With DFT-r2SCAN, we obtain for Ni$_{3}$HfH$_{4}$ [I$\bar{4}$2m, no. 121] a formation energy of -0.26 eV per atom.

With PET-OMAD-S (machine-learned potential), we obtain for NbTa2 [P-3m1] a formation energy of -0.01 eV per atom.

Calculations on Ni$_{2}$HfSi$_{2}$ [I4/mmm, no. 139] with DFT-PBEsol yield a D$_{calc}$ of 8.83 g cm⁻³ and an electronic DOS g(E$_{F}$) of 0.49 per eV per atom.

With DFT-PBE, we obtain for TmNiAl4 [Cmcm] a V/N of 17.0 Å3/atom.

Calculations on BiMg$_{7}$ [P$\bar{6}$m2, no. 187] with DFT-PBE yield a V/N of 23.9 Å3/atom.

With DFT-PBEsol, we obtain for YAl2Si2 [P-3m1] an electrical resistivity due to phonon scattering at 300 K along the least resistive direction of 10.06 μΩ-cm, a ρ$_{max}$/ρ$_{min}$ over crystal directions of 9.34, a phonon-limited electrical resistivity at 77 K from the Ziman formula of 1.82 μΩ-cm, a phonon-limited TCR at 300 K of 0.39 % per K, a Drude transport lifetime τ$_{tr}$ at T = 300 K of 15.6 fs and a PBEsol plasma energy of 4.68 eV.

Calculations on Mn$_{2}$NiK$_{3}$O$_{6}$ [C2/m, no. 12] with r2SCAN+U+rVV10 yield a formation energy of -1.70 eV per atom.

With r2SCAN+rVV10, we obtain for Mn$_{4}$ZnS$_{5}$ [R3m, no. 160] a calculated smallest valence-to-conduction band separation at the same k-point of 2.22 eV.